Computed values

[MACE-MPA-0 (machine-learned potential)] Er1 Se2 Tl1 (R-3m): unit-cell volume (hexagonal axes) = 350.7 Å³, number of formula units Z = 3, volume per atom = 29.23 Å³
[MACE-MPA-0 (machine-learned potential)] Ag3 Sb1 (P6_3/mmc): unit cell volume (Z = 2) = 160.7 Å³, volume per atom = 20.09 Å³
[rVV10] C10H5FN2 (P-1): volume of the unit cell (Z = 2) = 394.6 Å³, volume per atom = 10.96 Å³
[r2SCAN+rVV10] Cs2 Hg1 I4 (P2_1/m): unit cell volume = 660.5 Å³, number of atoms in the cell = 14, volume per atom = 47.18 Å³
[DFT (LDA)] Pd1 Pt1 Sb2 (P-3m1): unit-cell volume = 80.18 Å³, number of atoms in the cell = 4, volume per atom = 20.05 Å³
[r2SCAN+U] KNi2O4 (P21/m): unit cell volume = 174.6 Å³, number of atoms in the cell = 14, volume per atom = 12.47 Å³
[DFT-HSE06] B2 C2 Mg1 (Pnnm): volume of the unit cell (10 atoms) = 91.80 Å³
[DFT-PBE] Hg6 S2 Se3 Te1 (C2): cell volume = 735.2 Å³, number of formula units Z = 2
[EAM (force field)] Al5 Pt1 (P-3m1) (remark: doubtful: it relaxed to a cell whose proportions differ from the given one's by over 8%): cell volume V (6 atoms) = 95.66 Å³
[r2SCAN-L] Cu1 Pt1 Zr4 (I422): unit cell volume = 237.3 Å³, number of formula units Z = 2
[PET-OMat-S (machine-learned potential)] Cr1 Li1 S2 (C2/m): cell volume = 126.8 Å³, number of atoms in the cell = 8
[DFT-r2SCAN] Mg2 N3 Ta1 (Cmc2_1): volume of the conventional unit cell = 316.3 Å³, number of formula units Z = 4